Calculated properties

Q: What does r2SCAN with spin–orbit coupling give for CB electrons in monoclinic Ga2S3 in Cc?
A: The thermopower at 900 K for a doping level of 1e+18 cm⁻³ is -536 μV K⁻¹, the thermopower at 900 K for a doping level of 1e+19 cm⁻³ is -344 μV K⁻¹, the thermopower at 900 K for a doping level of 1e+20 cm⁻³ is -195 μV K⁻¹ and the thermopower at 900 K for a doping level of 1e+21 cm⁻³ is -97 μV K⁻¹.

Task: estimate the r2SCAN with spin–orbit coupling result for holes in GaH2(BH4) in C2/c.
Answer: thermopower at 900 K for a doping level of 1e+18 cm⁻³ 749 μV K⁻¹, thermopower at 900 K for a doping level of 1e+19 cm⁻³ 550 μV K⁻¹, thermopower at 900 K for a doping level of 1e+20 cm⁻³ 353 μV K⁻¹ and thermopower at 900 K for a doping level of 1e+21 cm⁻³ 163 μV K⁻¹

Q: What does r2SCAN with spin–orbit coupling give for p-type carriers in cubic WZnBa2O6 in Fm-3m?
A: The thermopower at 900 K for a doping level of 1e+18 cm⁻³ is 854 μV K⁻¹, the thermopower at 900 K for a doping level of 1e+19 cm⁻³ is 655 μV K⁻¹, the thermopower at 900 K for a doping level of 1e+20 cm⁻³ is 457 μV K⁻¹ and the thermopower at 900 K for a doping level of 1e+21 cm⁻³ is 261 μV K⁻¹.

Task: estimate the r2SCAN with spin–orbit coupling result for p-type carriers in orthorhombic YF3 in Cmcm.
Answer: thermopower at 900 K for a doping level of 1e+18 cm⁻³ 919 μV K⁻¹, thermopower at 900 K for a doping level of 1e+19 cm⁻³ 721 μV K⁻¹, thermopower at 900 K for a doping level of 1e+20 cm⁻³ 522 μV K⁻¹ and thermopower at 900 K for a doping level of 1e+21 cm⁻³ 325 μV K⁻¹

Task: estimate the r2SCAN with spin–orbit coupling result for p-type carriers in tetragonal Ca2SrBN3 in P4/mmm (remark: The undoped crystal's own electrons and holes change the coefficient by 10 μV/K or more up to 10¹⁹ per cm³ at 600 K and up to 10¹⁹ at 900 K, and the second set's often at heavier doping and lower temperature too. Those values, of which some even have their sign reversed, hang on the gap, and on giving electrons and holes the same relaxation time. r2SCAN usually makes a gap too narrow. HSE06 gives these bands a gap of 0.87 eV).
Answer: thermopower at 900 K for a doping level of 1e+18 cm⁻³ -44 μV K⁻¹, thermopower at 900 K for a doping level of 1e+19 cm⁻³ 216 μV K⁻¹, thermopower at 900 K for a doping level of 1e+20 cm⁻³ 291 μV K⁻¹ and thermopower at 900 K for a doping level of 1e+21 cm⁻³ 112 μV K⁻¹

Q: What does HSE06 with spin–orbit coupling give for p-type carriers in monoclinic K2Se2O7 in C2/c (remark: The holes are so heavy that they may hop rather than move in bands, which the calculation assumes)?
A: The thermopower at 900 K for a doping level of 1e+18 cm⁻³ is 868 μV K⁻¹, the thermopower at 900 K for a doping level of 1e+19 cm⁻³ is 669 μV K⁻¹, the thermopower at 900 K for a doping level of 1e+20 cm⁻³ is 471 μV K⁻¹ and the thermopower at 900 K for a doping level of 1e+21 cm⁻³ is 272 μV K⁻¹.

Task: estimate the r2SCAN with spin–orbit coupling result for p-type carriers in monoclinic Ga5AuTe8 in C2 (remark: The undoped crystal's own electrons and holes change the coefficient by 10 μV/K or more up to 10¹⁸ per cm³ at 300 K, up to 10¹⁹ at 600 K and up to 10²⁰ at 900 K, and the second set's often at heavier doping and lower temperature too. Those values, of which some even have their sign reversed, hang on the gap, and on giving electrons and holes the same relaxation time. r2SCAN usually makes a gap too narrow. HSE06 gives these bands a gap of 0.44 eV).
Answer: thermopower at 900 K for a doping level of 1e+18 cm⁻³ -80 μV K⁻¹, thermopower at 900 K for a doping level of 1e+19 cm⁻³ -29 μV K⁻¹, thermopower at 900 K for a doping level of 1e+20 cm⁻³ 194 μV K⁻¹ and thermopower at 900 K for a doping level of 1e+21 cm⁻³ 77 μV K⁻¹

Q: What does r2SCAN with spin–orbit coupling give for p-type carriers in monoclinic In3SiF7 in Cm?
A: The thermopower at 900 K for a doping level of 1e+18 cm⁻³ is 736 μV K⁻¹, the thermopower at 900 K for a doping level of 1e+19 cm⁻³ is 538 μV K⁻¹, the thermopower at 900 K for a doping level of 1e+20 cm⁻³ is 339 μV K⁻¹ and the thermopower at 900 K for a doping level of 1e+21 cm⁻³ is 142 μV K⁻¹.

Q: What does r2SCAN with spin–orbit coupling give for p-type carriers in ABW-type AlCsSiO4?
A: The thermopower at 900 K for a doping level of 1e+18 cm⁻³ is 835 μV K⁻¹, the thermopower at 900 K for a doping level of 1e+19 cm⁻³ is 637 μV K⁻¹, the thermopower at 900 K for a doping level of 1e+20 cm⁻³ is 438 μV K⁻¹ and the thermopower at 900 K for a doping level of 1e+21 cm⁻³ is 240 μV K⁻¹.

Task: estimate the HSE06 with spin–orbit coupling result for electrons in Li6MoN4 in P42/nmc.
Answer: thermopower at 900 K for a doping level of 1e+18 cm⁻³ -772 μV K⁻¹, thermopower at 900 K for a doping level of 1e+19 cm⁻³ -574 μV K⁻¹, thermopower at 900 K for a doping level of 1e+20 cm⁻³ -377 μV K⁻¹ and thermopower at 900 K for a doping level of 1e+21 cm⁻³ -188 μV K⁻¹

Task: estimate the HSE06 with spin–orbit coupling result for p-type carriers in monoclinic W3Ca2O8 in Cm.
Answer: thermopower at 900 K for a doping level of 1e+18 cm⁻³ 784 μV K⁻¹, thermopower at 900 K for a doping level of 1e+19 cm⁻³ 586 μV K⁻¹, thermopower at 900 K for a doping level of 1e+20 cm⁻³ 387 μV K⁻¹ and thermopower at 900 K for a doping level of 1e+21 cm⁻³ 186 μV K⁻¹

Task: estimate the HSE06 with spin–orbit coupling result for electrons in P2TeO6F2 in P-3 (remark: The electrons are so heavy that they may hop rather than move in bands, which the calculation assumes).
Answer: thermopower at 900 K for a doping level of 1e+18 cm⁻³ -793 μV K⁻¹, thermopower at 900 K for a doping level of 1e+19 cm⁻³ -594 μV K⁻¹, thermopower at 900 K for a doping level of 1e+20 cm⁻³ -396 μV K⁻¹ and thermopower at 900 K for a doping level of 1e+21 cm⁻³ -194 μV K⁻¹

Q: What does r2SCAN with spin–orbit coupling give for CB electrons in tetragonal SrO2 in I4/mmm?
A: The thermopower at 900 K for a doping level of 1e+18 cm⁻³ is -708 μV K⁻¹, the thermopower at 900 K for a doping level of 1e+19 cm⁻³ is -512 μV K⁻¹, the thermopower at 900 K for a doping level of 1e+20 cm⁻³ is -332 μV K⁻¹ and the thermopower at 900 K for a doping level of 1e+21 cm⁻³ is -215 μV K⁻¹.

Task: estimate the HSE06 with spin–orbit coupling result for p-type carriers in tetragonal Hf2Ba3Se7 in I4/mmm.
Answer: thermopower at 900 K for a doping level of 1e+18 cm⁻³ 221 μV K⁻¹, thermopower at 900 K for a doping level of 1e+19 cm⁻³ 522 μV K⁻¹, thermopower at 900 K for a doping level of 1e+20 cm⁻³ 338 μV K⁻¹ and thermopower at 900 K for a doping level of 1e+21 cm⁻³ 175 μV K⁻¹

Task: estimate the r2SCAN with spin–orbit coupling result for electrons in Sr2O(CN2) in R-3m.
Answer: thermopower at 900 K for a doping level of 1e+18 cm⁻³ -737 μV K⁻¹, thermopower at 900 K for a doping level of 1e+19 cm⁻³ -539 μV K⁻¹, thermopower at 900 K for a doping level of 1e+20 cm⁻³ -342 μV K⁻¹ and thermopower at 900 K for a doping level of 1e+21 cm⁻³ -159 μV K⁻¹

Q: What does HSE06 with spin–orbit coupling give for CB electrons in monoclinic ZnCu2SiTeS3 in Cm?
A: The thermopower at 900 K for a doping level of 1e+18 cm⁻³ is -533 μV K⁻¹, the thermopower at 900 K for a doping level of 1e+19 cm⁻³ is -340 μV K⁻¹ and the thermopower at 900 K for a doping level of 1e+20 cm⁻³ is -180 μV K⁻¹.